At the HSE12 level, PdPt$_2$NiV$_2$ (space group Pmm2) shows a unit cell volume of 80.14 Å³ and a number of formula units Z of 1. According to r2SCAN, CuAu-type In$_{0.5}$Ga$_{0.5}$As has a unit cell volume (4 atoms) of 102.1 Å³. At the r2SCAN level, Be$_2$SrAs$_2$ (space group P-3m1) shows a unit cell volume of 95.60 Å³ and a number of atoms in the cell of 5. According to r2SCAN, Bi$_2$Pd$_6$Te (space group Immm) has a unit cell volume (18 atoms) of 353.0 Å³ and a volume per atom of 19.61 Å³. According to r2SCAN+rVV10, Y$_5$BTe$_2$ (space group Pbam) has a unit-cell volume (16 atoms) of 422.2 Å³. At the r2SCAN level, Cs2RbTaO8 (space group I-42m) shows a unit cell volume (Z = 2) of 439.8 Å³. According to r2SCAN, Pt$_2$CsGe$_2$ (space group I4/mmm) has a cell volume V of 252.4 Å³ and a number of atoms in the cell of 10. According to MACE-MPA-0 (machine-learned potential), Nb$_3$SrC$_6$ (space group R3m) has a unit-cell volume (hexagonal axes) of 381.9 Å³ and a number of atoms in the cell of 30. At the rigid-ion Morse (force field) level, beta-quartz GeO2 (space group P6222) shows a cell volume of 153.8 Å³, a number of formula units Z of 3 and a volume per atom of 17.09 Å³. At the r2SCAN level, Ta$_2$ZrC$_3$ (space group C2/m) shows a unit cell volume (Z = 4) of 280.8 Å³. At the PET-OMat-S (machine-learned potential) level, orthorhombic MgSiN$_2$ (space group Pna2$_1$) shows a unit-cell volume (16 atoms) of 173.7 Å³ and a volume per atom of 10.85 Å³. At the r2SCAN0 level, CaNaP (space group F-43m) shows a conventional cell volume (Z = 4) of 308.8 Å³. At the PET-OMAD-S (machine-learned potential) level, PbO (space group Fm-3m) shows a conventional cell volume (Z = 4) of 139.3 Å³ and a volume per atom of 17.41 Å³. At the HSE06+D3 level, Ge$_2$H (space group R-3m) shows a volume of the unit cell (hexagonal axes, Z = 6) of 323.5 Å³. According to r2SCAN+rVV10, CoKSe$_2$ (space group C2/c) has a unit cell volume of 1699 Å³, a number of formula units Z of 16 and a volume per atom of 26.55 Å³. At the r2SCAN+rVV10 level, CrNiO$_4$ (space group Cmcm) shows a volume of the conventional unit cell of 266.6 Å³ and a number of formula units Z of 4. According to MS2, zinc-blende GaP (space group F-43m) has a cell volume (Z = 4) of 165.8 Å³ and a volume per atom of 20.72 Å³. According to PBE, NaCuCl2 (space group I-42d) has a conventional cell volume (16 atoms) of 392.8 Å³. According to r2SCAN, TlHgInTe4 (space group I-4) has a volume of the conventional unit cell of 512.3 Å³ and a number of atoms in the cell of 14. According to PBEsol, Zn$_2$Cd$_2$S$_3$Se (space group Cmm2) has a cell volume V of 362.6 Å³, a number of formula units Z of 2 and a volume per atom of 22.66 Å³. According to r2SCAN, Nd$_3$YB$_4$O$_{12}$ (space group Pm) has a unit cell volume of 229.6 Å³ and a number of atoms in the cell of 20. At the optB88-vdW level, PtSeTe (space group P-3m1) shows a cell volume V of 144.6 Å³ and a number of atoms in the cell of 6. According to TM, Ca4SSe3 (space group Cmmm) has a conventional cell volume (16 atoms) of 400.5 Å³. According to optPBE-vdW, La2SnI2 (space group R-3m) has a cell volume V (hexagonal axes) of 621.0 Å³, a number of formula units Z of 3 and a volume per atom of 41.40 Å³.